Simulation summary

K<sub>3</sub>In<sub>3</sub>SnBr<sub>8</sub> (space group R-3m, rhombohedral); r²SCAN+rVV10 shifted to the HSE06 gap; onset of direct absorption at 1 per μm 3.57 eV; calculated onset above band gap 0.30 eV; onset of direct absorption at 10 per μm 4.03 eV; direct absorption at 589 nm 0.00 per μm; efficiency of an ideal solar cell 0.5 μm thick by direct absorption 0.9 %
Sc2PtGe (space group Fm-3m); r²SCAN; formation energy -0.99 eV/atom
MoCrB (space group Pnma, orthorhombic); r²SCAN; magnetic moment 0.00 μB/atom
Ca<sub>3</sub>MgAg<sub>2</sub> (space group P4/mmm, tetragonal); r²SCAN; states at the Fermi level 0.80 per eV per atom
Zr<sub>6</sub>RhP<sub>2</sub> (space group P-62m, hexagonal); r²SCAN; elastic constant (C11) 219 GPa; elastic constant (C12) 84.4 GPa; elastic constant (C13) 107 GPa; elastic constant (C33) 194 GPa; elastic constant (C44) 79.8 GPa
Eu<sub>2</sub>PI(11-20) slab (space group R-3m, rhombohedral), d<sub>slab</sub> = 4.3 Å; r²SCAN; largest spin moment on one atom 6.892 μB
Rb<sub>3</sub>AuBrCl (space group P2<sub>1</sub>/m, monoclinic); r²SCAN+rVV10; nearest neighbours (Rb–Br) 3.26 Å; nearest neighbours (Rb–Cl) 3.26 Å; nearest neighbours (Rb–Au) 3.53 Å
InVTe2O8 (space group P21/c); r²SCAN+rVV10 shifted to the HSE06 gap; refractive index at long wavelengths 2.11; electronic permittivity 4.46; refractive index at 589 nm 2.18; birefringence at long wavelengths 0.126; birefringence at 589 nm 0.144; Abbe number 23
BiAsTe<sub>3</sub> (space group P2<sub>1</sub>/m, monoclinic); HSE06 + spin-orbit coupling; undoped conductivity over relaxation time (best conducting, 300 K) 0.0024 ×10¹⁸ per Ω m s; undoped conductivity over relaxation time (best conducting, 600 K) 0.31 ×10¹⁸ per Ω m s; undoped conductivity over relaxation time (best conducting, 900 K) 1.9 ×10¹⁸ per Ω m s; undoped conductivity over relaxation time (second, 300 K) 0.0022 ×10¹⁸ per Ω m s; undoped conductivity over relaxation time (second, 600 K) 0.31 ×10¹⁸ per Ω m s; undoped conductivity over relaxation time (second, 900 K) 1.8 ×10¹⁸ per Ω m s
Na<sub>2</sub>PbP<sub>2</sub>O<sub>7</sub> (space group P-1, triclinic); r²SCAN; electron density of states mass 1.6 m_e; effective density of conduction states at 300 K 4.9e+19 per cm³; distance to the next conduction band 0.40 eV; hole mass 4.4 m_e; hole density of states mass 6.2 m_e; effective density of valence states at 300 K 3.9e+20 per cm³
MgGe<sub>64</sub> (space group P-43m, cubic); r²SCAN+rVV10; bulk modulus 65 GPa
Hf<sub>3</sub>TiP<sub>4</sub> (space group P3m1, trigonal); r²SCAN; resistivity times mean free path along worst axis 45.5 ×10⁻¹⁶ Ω m²
FeB-type manganese monoboride; r²SCAN; magnetic moment 1.04 μB/atom [measured: saturation moment per atom 0.96 μB (0 K)]
titanium phosphide(10-10) slab (space group P6<sub>3</sub>/mmc, hexagonal), outermost layer P (out of Ti<sub>2</sub>P), subsurface 2 Ti (out of Ti<sub>2</sub>P) and 2 P; r²SCAN; outer atoms move out from slab middle (P) -0.13 Å
CaLaCu<sub>2</sub>As<sub>2</sub> (space group P-3m1, trigonal); PET-OMat-S (machine-learned potential); lowest optical phonon at the zone centre (negative if imaginary) 84.42 cm⁻¹
calcium fluoride (space group Fm-3m, cubic), O<sub>F</sub>-La<sub>Ca</sub> associate; r²SCAN; metastable transition level above valence band (0/-1) 8.12 eV
V<sub>2</sub>CSn MAX phase; PET-OMat-S (machine-learned potential); shear modulus (Hill average) 74.33 GPa; Young's modulus (Hill average) 188.8 GPa; elastic constant C11 238.3 GPa; elastic constant C12 69.17 GPa; elastic constant C13 102.5 GPa; elastic constant C33 208.6 GPa
MgZn<sub>2</sub>CrN<sub>4</sub> (space group Pmn2<sub>1</sub>, orthorhombic), absolute temperature 300 K; r²SCAN; cubic forces at classical thermal displacements percent of harmonic 16; four phonon percent of heat carrying phonons scattering 5; tunnelling percent of conductivity 1
NiRhPtAl (space group I-4m2); r²SCAN; calculated band gap 0.00 eV
cadmium iodide (space group P-3m1, trigonal), 2D sheet, 1-layer-thick film; rVV10; formation energy -0.82 eV/atom
LaYZn2As2O2 (space group P4mm); r²SCAN (remark: without LO-TO splitting); highest zone-center phonon 465 cm-1
PtAu<sub>2</sub>Zn<sub>8</sub> (space group C2/m, monoclinic); r²SCAN; interband ε2 (3 eV) 12; interband ε2 (5 eV) 4.1
ZnCoTe<sub>3</sub>O<sub>8</sub> (space group C2, monoclinic); r²SCAN+U; sizes of spin moments (with spin-orbit coupling, Co) 2.58 μB
CdSiPBi (space group I2<sub>1</sub>2<sub>1</sub>2<sub>1</sub>, orthorhombic), under uniaxial strain of +2.4% in the [010] direction, other dimensions fixed; PET-OMat-S (machine-learned potential) (remark: without LO-TO splitting); highest zone-center phonon 382 cm-1